Calculated properties

## orthorhombic MoWTaHf [Cmm2, orthorhombic], fixed TiTaWMo cell
PBEsol+DMFT results
Sommerfeld coefficient γ: 8.696 mJ/(mol K²)

## tetragonal MoZr2Ge2 [P4/mbm, tetragonal], +2% (100) biaxial strain
PBEsol+DMFT results
Sommerfeld coefficient γ: 3.590 mJ/(mol K²)